Computed values

[DFT-r2SCAN] RbPdAlF6 (#62): frequency-pressure slope of the highest phonon mode = 4.0 cm-1/GPa, mode gamma of the highest-energy phonon = 0.23, minimum Grüneisen coefficient of vibrational modes with wavenumbers of at least 50 cm-1 = -0.2, elastic bulk modulus = 39 GPa